At the DD-RSH-CAM level, C₄H₁₂Br₆O₄Ta₂ (P-1) (-3% (001) biaxial strain) shows a calculated smallest direct gap of 5.019 eV. At the r²SCAN level, Gd₃ScO₆ (Cmc2₁) (at 300 kelvin) shows a lattice thermal conductivity of 4.0 W/(m K), an isotopically pure lattice thermal conductivity of 4.0 W/(m K), a lattice thermal conductivity in 100 nm grains of 2.5 W/(m K), a lattice thermal diffusivity of 1.7 mm²/s, an isochoric heat capacity of 2.40 MJ/(m³ K) and a heat capacity weighted anharmonic linewidth percent of frequency of 2.5.